Q: What does GGA-PBE give for Rb2Zn3(SeO3)4 (P21/c)?
A: The cell volume (84 atoms) is 1600 Å³.

Q: What does GGA-PBE give for MgMnOS (Cm)?
A: The cell volume (8 atoms) is 111.9 Å³ and the volume per atom is 13.99 Å³.

Task: estimate the GGA-PBEsol result for Nb8TaW3 (C2/m).
Answer: cell volume (24 atoms) 407.3 Å³

Task: estimate the PET-OMat-S (machine-learned potential) result for SrPb2Te3 (Immm).
Answer: cell volume (Z = 2) 436.6 Å³